Computed values

| crystal | symmetry | method | result |
|---|---|---|---|
| La5IrSi2 | Pnma | r2SCAN meta-GGA | nearest neighbours (La–Ir) 2.77 Å; nearest neighbours (La–Si) 3.16 Å |
| monoclinic Cu₂Au₇Ga₂ | #12 | r2SCAN meta-GGA | nearest neighbours (Cu–Ga) 2.53 Å; nearest neighbours (Au–Ga) 2.61 Å |
| orthorhombic SnGeS₂ | #25 | r2SCAN meta-GGA | nearest neighbours (Ge–S) 2.48 Å; nearest neighbours (Sn–S) 2.70 Å |
| YMgCuAu | F-43m | r2SCAN meta-GGA | nearest neighbours (Mg–Cu) 2.93 Å; nearest neighbours (Y–Au) 2.93 Å; nearest neighbours (Y–Cu) 2.93 Å |
| tetragonal Nb₃WMo₄ | #123 | r2SCAN meta-GGA | nearest neighbours (Nb–Mo) 2.76 Å; nearest neighbours (W–Mo) 2.76 Å |
| monoclinic TlCeP₂Se₆ | #14 | r2SCAN+rVV10 | nearest neighbours (P–Se) 2.16 Å; nearest neighbours (Ce–Se) 3.07 Å; nearest neighbours (Tl–Se) 3.28 Å |
| triclinic Sr₁₂Co₁₀O₂₇ | #1 | r2SCAN+U | nearest neighbours (Co–O) 1.79 Å; nearest neighbours (Sr–O) 2.42 Å |
| WRh3 | P63/mmc | r2SCAN meta-GGA | nearest neighbours (W–Rh) 2.68 Å |
| Ni5Zn4In | P4/mmm | r2SCAN meta-GGA | nearest neighbours (Ni–Zn) 2.47 Å; nearest neighbours (Ni–In) 2.71 Å |
| DyCdGa | P-62m | r2SCAN meta-GGA | nearest neighbours (Cd–Ga) 2.75 Å; nearest neighbours (Dy–Ga) 3.05 Å |
| monoclinic Cu₂MnBr₆ | #15 | r2SCAN+U+rVV10 | nearest neighbours (Cu–Br) 2.39 Å; nearest neighbours (Mn–Br) 2.60 Å |
| Ba3Se4I2 | C2/c | r2SCAN+rVV10 | nearest neighbours (Se–Se) 2.39 Å; nearest neighbours (Ba–Se) 3.23 Å; nearest neighbours (Ba–I) 3.52 Å |
| tetragonal CsRbCdCl₄ | #107 | r2SCAN+rVV10 | nearest neighbours (Cd–Cl) 2.60 Å; nearest neighbours (Rb–Cl) 3.32 Å; nearest neighbours (Cs–Cl) 3.33 Å |
| orthorhombic La₂Ni₃Zn | #69 | r2SCAN meta-GGA | nearest neighbours (Ni–Ni) 2.36 Å; nearest neighbours (Ni–Zn) 2.43 Å; nearest neighbours (La–Ni) 3.08 Å; nearest neighbours (La–Zn) 3.13 Å |
| tetragonal CsLi₂Ca₂Br₇ | #139 | r2SCAN+rVV10 | nearest neighbours (Li–Br) 2.78 Å; nearest neighbours (Ca–Br) 2.82 Å; nearest neighbours (Cs–Br) 3.99 Å |
| orthorhombic MgCdPu₂O₈ | #65 | r2SCAN+U | nearest neighbours (Pu–O) 1.90 Å; nearest neighbours (Mg–O) 2.08 Å; nearest neighbours (Cd–O) 2.15 Å |
| triclinic RbSiSe₃ | #2 | r2SCAN+rVV10 | nearest neighbours (Si–Se) 2.20 Å; nearest neighbours (Rb–Se) 3.42 Å |
| orthorhombic PuCoGeH₂ | #63 | r2SCAN meta-GGA | nearest neighbours (Co–H) 1.63 Å; nearest neighbours (Pu–H) 2.29 Å; nearest neighbours (Co–Ge) 2.51 Å |
| orthorhombic Lu₂Co₂Al | #71 | r2SCAN meta-GGA | nearest neighbours (Co–Co) 2.26 Å; nearest neighbours (Co–Al) 2.52 Å; nearest neighbours (Lu–Co) 2.84 Å |
| orthorhombic CaCuScTeS₂ | #63 | r2SCAN meta-GGA | nearest neighbours (Cu–S) 2.28 Å; nearest neighbours (Cu–Te) 2.57 Å; nearest neighbours (Sc–S) 2.62 Å; nearest neighbours (Ca–S) 2.90 Å |
| orthorhombic Sr₃Mo₂O₇ | #71 | r2SCAN+U | nearest neighbours (Mo–O) 1.95 Å; nearest neighbours (Sr–O) 2.42 Å |
| LaCrFe11 | Imm2 | r2SCAN meta-GGA | nearest neighbours (Cr–Fe) 2.38 Å; nearest neighbours (Fe–Fe) 2.38 Å; nearest neighbours (La–Fe) 3.07 Å |
| LiSm2MnS5 | Cmc21 | r2SCAN meta-GGA | nearest neighbours (Li–S) 2.31 Å; nearest neighbours (Mn–S) 2.34 Å; nearest neighbours (Sm–S) 2.82 Å |
| trigonal DyFeTeO₆ | #163 | r2SCAN+U | nearest neighbours (Te–O) 1.92 Å; nearest neighbours (Fe–O) 2.02 Å; nearest neighbours (Dy–O) 2.30 Å |
| K3La3ZrS8 | R-3m | r2SCAN+rVV10 | nearest neighbours (Zr–S) 2.61 Å; nearest neighbours (La–S) 2.87 Å; nearest neighbours (K–S) 3.19 Å |
| orthorhombic NiPd₆Cu₂ | #69 | r2SCAN meta-GGA | nearest neighbours (Ni–Pd) 2.59 Å; nearest neighbours (Pd–Cu) 2.60 Å |
| tetragonal ErZrSb | #139 | r2SCAN meta-GGA | nearest neighbours (Zr–Zr) 3.01 Å; nearest neighbours (Zr–Sb) 3.07 Å; nearest neighbours (Er–Sb) 3.08 Å |
| In10SnS14 | Pm | r2SCAN meta-GGA | nearest neighbours (In–S) 2.48 Å; nearest neighbours (Sn–S) 2.71 Å |
| orthorhombic Sr₂LaCu₃O₇ | #47 | r2SCAN meta-GGA | nearest neighbours (Cu–O) 1.83 Å; nearest neighbours (La–O) 2.49 Å; nearest neighbours (Sr–O) 2.71 Å |
| monoclinic C₁₄H₁₂CoF₂O₆ | #14 | r2SCAN+rVV10 | nearest neighbours (H–O) 0.98 Å; nearest neighbours (H–C) 1.08 Å; nearest neighbours (C–O) 1.25 Å; nearest neighbours (C–F) 1.35 Å; nearest neighbours (C–C) 1.38 Å; nearest neighbours (Co–O) 2.04 Å |
| rhombohedral Hf₃Fe₈Al | #160 | r2SCAN meta-GGA | nearest neighbours (Fe–Fe) 2.43 Å; nearest neighbours (Hf–Fe) 2.82 Å; nearest neighbours (Fe–Al) 2.83 Å |
| Na3CeHo2S6 | C2/m | r2SCAN meta-GGA | nearest neighbours (Ho–S) 2.74 Å; nearest neighbours (Ce–S) 2.84 Å; nearest neighbours (Na–S) 2.87 Å |